Computed values

PET-OMat-S (machine-learned potential) gives monoclinic silver antimony sulfide [C2/c, #15] (space group Cc before optimization) a formation enthalpy of -0.20 eV atom⁻¹. In the lab, AgSbS2 (phase not stated) shows a formation enthalpy of -103 kJ/mol (298 K, EMF).